r2SCAN meta-GGA gives orthorhombic Ni₂GaAs (space group Pmn2₁) a volume of the conventional unit cell of 107.0 Å³ and a number of atoms in the cell of 8.
bond-order (force field) predicts that trigonal Cd₂SeTe (space group P3m1) has a volume of the conventional unit cell (4 atoms) of 122.7 Å³.
r2SCAN+rVV10 gives rhombohedral RbGdO₂ (space group R3̄m) a volume of the conventional unit cell (hexagonal axes) of 209.5 Å³, a number of formula units Z of 3 and a volume per atom of 17.46 Å³.
PET-MAD-S 1.6 (machine-learned potential) gives hexagonal Ra₂SrBr₆ (space group P6̄2m) a volume of the conventional unit cell (9 atoms) of 307.5 Å³.
DFT (PBEsol) gives tetragonal scandium orthoniobate (space group P4̄m2) a volume of the conventional unit cell of 62.17 Å³ and a number of atoms in the cell of 6.
HSE06+D3 gives monoclinic YSbSe₄ (space group Pc) a volume of the conventional unit cell of 295.2 Å³ and a number of atoms in the cell of 12.
r2SCAN meta-GGA predicts that scheelite-type scandium orthovanadate (space group I4₁/a) has a volume of the conventional unit cell (Z = 4) of 249.9 Å³.
DFT (PBEsol) predicts that orthorhombic Si₂As₂O (space group Cmc2₁) has a volume of the conventional unit cell of 394.9 Å³ and a number of atoms in the cell of 20.
PET-OMat-S (machine-learned potential) gives rhombohedral RhPd₄ (space group R3̄m) a volume of the conventional unit cell (hexagonal axes, 15 atoms) of 225.6 Å³.
SevenNet-l3i5 (machine-learned potential) gives rhombohedral NaSc₂FeO₆ (space group R3̄) a volume of the conventional unit cell (hexagonal axes) of 367.9 Å³ and a number of atoms in the cell of 30.
r2SCAN+rVV10 predicts that monoclinic Ba₄RhSe (space group C2/m) has a volume of the conventional unit cell of 549.8 Å³ and a number of atoms in the cell of 12.
r2SCAN meta-GGA gives monoclinic HfTiAu₆ (space group C2/m) a volume of the conventional unit cell of 280.8 Å³ and a number of atoms in the cell of 16.